Crystal & Space group & Theory & Remark & Result \\
\hline
orthorhombic Ni$_{4}$PdCo & #65 & PBEsol+SOC & another spin order may be lower & total magnetic moment 4.71 μB/formula unit \\
orthorhombic samarium oxyfluoride & #62 & HSE12 & another spin order may be lower & net magnetic moment per f.u. 5.00 μ_B \\
rhombohedral Co$_{4}$Fe$_{3}$ & #146 & DFT (PBEsol) & - & total moment μ$_{tot}$ 13.67 μB per formula unit \\
orthorhombic Ga$_{2}$Ca$_{2}$SrSi$_{2}$ & #71 & r2SCAN meta-GGA & - & total spin moment per formula unit 0.00 μB \\
cubic NiFe$_{3}$Mn$_{8}$As$_{4}$ & #215 & WC & doubtful; another spin order may be lower & net magnetic moment 11.96 μB/formula unit \\
orthorhombic Co$_{3}$FeMn$_{2}$Si$_{3}$ & #38 & r2SCAN meta-GGA & - & total spin moment 11.26 μB/formula unit \\
ErCo3Si2 & P63/mmc & r2SCAN meta-GGA & 4f moments left out & total spin moment 0.00 μB/formula unit \\
trigonal Ag$_{3}$FrS$_{2}$ & #164 & HSEsol & - & net moment per formula unit 0.00 μB \\
rhombohedral iron monoaluminide & #166 & AM05 & not the ground state & total magnetic moment per formula unit 1.95 μB \\
triclinic Rh$_{4}$NbHfB$_{4}$ & #1 & r2SCAN meta-GGA & - & magnetic moment per formula unit 0.00 μB \\
tetragonal PtLaGe$_{3}$ & #107 & r2SCAN meta-GGA & - & net magnetic moment per f.u. 0.00 μ_B \\
hexagonal NiY$_{6}$Te$_{2}$ & #189 & r²SCAN+rVV10 & - & magnetic moment per formula unit 0.00 μB \\
olivine cobalt(II) orthosilicate & - & PBE0 & - & total spin moment 1.50 μB/formula unit \\
Rb3Np4O13 & Cmcm & r2SCAN meta-GGA & - & total spin moment per formula unit 0.00 μB \\
monoclinic Ga$_{6}$Se & #14 & r2SCAN meta-GGA & - & total magnetic moment 0.00 μB per formula unit \\
monoclinic HfCo$_{2}$ZnO$_{6}$ & #5 & r²SCAN+U & - & net moment 0.00 μB/formula unit \\